## RuIr8 [I4/mmm]
DFT (r2SCAN) results
volume: 14.2 Å³/atom

## ordered Mg0.25Hg0.25Zn0.5Se [I-42m], holes in the valence band
HSE06+SOC results
Seebeck coefficient at 600 K (doping 1e+18 per cm³): 619 μV/K
Seebeck coefficient at 600 K (doping 1e+19 per cm³): 422 μV/K
Seebeck coefficient at 600 K (doping 1e+20 per cm³): 238 μV/K
Seebeck coefficient at 600 K (doping 1e+21 per cm³): 99 μV/K